Calculated properties

compound & space group & case & method & result \\
\hline
Zr2GaN & R-3m & lattice parameters set to Ti2GaN values & DFT-PBEsol & lowest Γ-point phonon frequency excluding acoustic modes (imaginary reported as negative) 170.0 1/cm \\
InGa2AlO6 & R-3 & (0001) biaxial strain, ε_∥ = +1.5%, ε_⊥ = 0 & r2SCAN+D3(BJ)-ATM & lowest Γ-point phonon frequency excluding acoustic modes (imaginary reported as negative) 115.8 1/cm; orientationally averaged electronic relative permittivity ε_r,∞ 3.793; direction-averaged n(0) 1.948; birefringence (n_e − n_o) -0.170 \\
chalcopyrite CuGaSe2 & I-42d & -0.5% biaxial strain in the (100) plane & DFT-PBEsol & lowest Γ-point phonon frequency excluding acoustic modes (imaginary reported as negative) 62.36 1/cm \\
Sr2PtH4 & I4/mmm & - & DFT-PBEsol & lowest Γ-point phonon frequency excluding acoustic modes (imaginary reported as negative) 85.68 1/cm \\